Computed values

cubic Ti6ZnBi in Pm-3 by r2SCAN meta-GGA => energy above hull 41 meV/atom, cohesive energy 4.10 eV/atom, states at Fermi level 1.31 per eV per atom, unenhanced Sommerfeld coefficient 24.72 mJ/(mol K²), density 6.66 g/cm³, formation energy with spin-orbit coupling -0.107 eV/atom
monoclinic Tm4PbPo4 in C2/m by r2SCAN+rVV10 (remark: 4f levels left out) => energy above hull 0.0 meV/atom, states at Fermi level 0.06 per eV per atom, unenhanced Sommerfeld coefficient 1.17 mJ/(mol K²), density 9.70 g/cm³, formation energy with spin-orbit coupling -1.067 eV/atom
orthorhombic La11Rh4Ag9 in Cmmm by r2SCAN meta-GGA => energy above hull 28 meV/atom, cohesive energy 4.23 eV/atom, states at Fermi level 0.89 per eV per atom, unenhanced Sommerfeld coefficient 50.6 mJ/(mol K²), density 7.86 g/cm³
Mn5Pd10In4Sb in R-3m by r2SCAN meta-GGA => energy above hull 12 meV/atom, cohesive energy 4.01 eV/atom, states at Fermi level 0.40 per eV per atom, unenhanced Sommerfeld coefficient 18.8 mJ/(mol K²), density 9.79 g/cm³, formation energy with spin-orbit coupling -0.537 eV/atom
orthorhombic SrPt5Ga3 in Cmcm by r2SCAN meta-GGA => energy above hull 71 meV/atom, cohesive energy 5.05 eV/atom, states at Fermi level 0.34 per eV per atom, unenhanced Sommerfeld coefficient 7.20 mJ/(mol K²), density 12.67 g/cm³, formation energy with spin-orbit coupling -0.719 eV/atom
monoclinic Hf3CuGa3 in C2/m by r2SCAN meta-GGA => energy above hull 22 meV/atom, cohesive energy 5.02 eV/atom, states at Fermi level 0.62 per eV per atom, unenhanced Sommerfeld coefficient 10.29 mJ/(mol K²), density 11.03 g/cm³, formation energy with spin-orbit coupling -0.523 eV/atom
monoclinic Ba2YS3 in C2/m by r2SCAN+rVV10 => energy above hull 37 meV/atom, cohesive energy 5.37 eV/atom, states at Fermi level 0.30 per eV per atom, unenhanced Sommerfeld coefficient 4.20 mJ/(mol K²), density 4.59 g/cm³
orthorhombic Ru6Ga5Al in Cmmm by r2SCAN meta-GGA => energy above hull 2 meV/atom, cohesive energy 5.02 eV/atom, states at Fermi level 0.86 per eV per atom, unenhanced Sommerfeld coefficient 24.5 mJ/(mol K²), density 10.11 g/cm³
tetragonal MnCoIr6 in P4/mmm by r2SCAN meta-GGA => energy above hull 35 meV/atom, cohesive energy 6.44 eV/atom, states at Fermi level 0.83 per eV per atom, unenhanced Sommerfeld coefficient 15.60 mJ/(mol K²), density 19.15 g/cm³, formation energy with spin-orbit coupling -0.113 eV/atom
orthorhombic Cu6InSn in Pmm2 by r2SCAN meta-GGA => energy above hull 26 meV/atom, cohesive energy 3.62 eV/atom, states at Fermi level 0.27 per eV per atom, unenhanced Sommerfeld coefficient 5.12 mJ/(mol K²), density 9.17 g/cm³, formation energy with spin-orbit coupling 0.010 eV/atom
tetragonal FeRh5Pd2 in I4/mmm by r2SCAN meta-GGA => energy above hull 61 meV/atom, cohesive energy 5.03 eV/atom, states at Fermi level 1.01 per eV per atom, unenhanced Sommerfeld coefficient 18.96 mJ/(mol K²), density 11.68 g/cm³
Co2ZrSn in P63/mmc by r2SCAN meta-GGA => energy above hull 85 meV/atom, cohesive energy 4.91 eV/atom, states at Fermi level 0.48 per eV per atom, unenhanced Sommerfeld coefficient 4.52 mJ/(mol K²), density 8.38 g/cm³, formation energy with spin-orbit coupling -0.311 eV/atom [observed: Co2ZrSn (AlCu2Mn type, Fm-3m): density 8.99 g/cm³ (X-ray density)]
rhombohedral indium(III) selenide (In2Se3) in R-3c by r2SCAN+rVV10 => energy above hull 23 meV/atom, cohesive energy 3.33 eV/atom, states at Fermi level 0.006 per eV per atom, unenhanced Sommerfeld coefficient 0.070 mJ/(mol K²), density 6.08 g/cm³ [observed: In2Se3 (P63/mmc): density 5.67 g/cm³; In2Se3 (phase not stated): cohesive energy 3.05 eV per atom (heats of formation)]
monoclinic KCuPuBr6 in C2/c by r2SCAN+U+rVV10 => energy above hull 63 meV/atom, states at Fermi level 0.57 per eV per atom, unenhanced Sommerfeld coefficient 12.15 mJ/(mol K²), density 4.64 g/cm³, formation energy with spin-orbit coupling -1.431 eV/atom
tetragonal YHfTiIr2 in I-4m2 by r2SCAN meta-GGA => energy above hull 45 meV/atom, cohesive energy 6.76 eV/atom, states at Fermi level 0.87 per eV per atom, unenhanced Sommerfeld coefficient 10.20 mJ/(mol K²), density 11.36 g/cm³, formation energy with spin-orbit coupling -0.884 eV/atom
triclinic Na3ThPa2Te6 in P-1 by r2SCAN+rVV10 => energy above hull 35 meV/atom, cohesive energy 4.35 eV/atom, states at Fermi level 0.26 per eV per atom, unenhanced Sommerfeld coefficient 7.3 mJ/(mol K²), density 6.67 g/cm³, formation energy with spin-orbit coupling -1.132 eV/atom
Mg3AgGa12 in P4/mmm by r2SCAN meta-GGA => energy above hull 93 meV/atom, cohesive energy 2.63 eV/atom, states at Fermi level 0.32 per eV per atom, unenhanced Sommerfeld coefficient 11.8 mJ/(mol K²), density 5.94 g/cm³
trigonal IrGe4 in P3121 by r2SCAN meta-GGA => energy above hull 38 meV/atom, cohesive energy 4.65 eV/atom, states at Fermi level 0.23 per eV per atom, unenhanced Sommerfeld coefficient 2.70 mJ/(mol K²), density 9.16 g/cm³, formation energy with spin-orbit coupling -0.114 eV/atom
tetragonal MgZr2Ga2 in P4/mbm by r2SCAN meta-GGA => energy above hull 8 meV/atom, cohesive energy 4.33 eV/atom, states at Fermi level 0.32 per eV per atom, unenhanced Sommerfeld coefficient 3.75 mJ/(mol K²), density 5.96 g/cm³
cubic Sc4IrGa12 in Im-3m by r2SCAN meta-GGA => energy above hull 14 meV/atom, cohesive energy 3.93 eV/atom, states at Fermi level 0.27 per eV per atom, unenhanced Sommerfeld coefficient 10.7 mJ/(mol K²), density 6.97 g/cm³, formation energy with spin-orbit coupling -0.562 eV/atom
Ni9SiSb2 in P4/mmm by r2SCAN meta-GGA => energy above hull 40 meV/atom, cohesive energy 4.49 eV/atom, states at Fermi level 0.64 per eV per atom, unenhanced Sommerfeld coefficient 18.0 mJ/(mol K²), density 9.34 g/cm³, formation energy with spin-orbit coupling -0.189 eV/atom
Ba2Pt4ZnIn3 in P-4m2 by r2SCAN meta-GGA => energy above hull 50 meV/atom, cohesive energy 4.30 eV/atom, states at Fermi level 0.49 per eV per atom, unenhanced Sommerfeld coefficient 11.6 mJ/(mol K²), density 10.23 g/cm³, formation energy with spin-orbit coupling -0.713 eV/atom
trigonal BiCoPdO6 in P-31c by r2SCAN+U => energy above hull 73 meV/atom, states at Fermi level 0.10 per eV per atom, unenhanced Sommerfeld coefficient 2.07 mJ/(mol K²), density 7.93 g/cm³, formation energy with spin-orbit coupling -0.833 eV/atom
tetragonal HfMn3Pd12 in P4/mmm by r2SCAN meta-GGA => energy above hull 5 meV/atom, cohesive energy 4.57 eV/atom, states at Fermi level 0.63 per eV per atom, unenhanced Sommerfeld coefficient 23.7 mJ/(mol K²), density 11.13 g/cm³, formation energy with spin-orbit coupling -0.493 eV/atom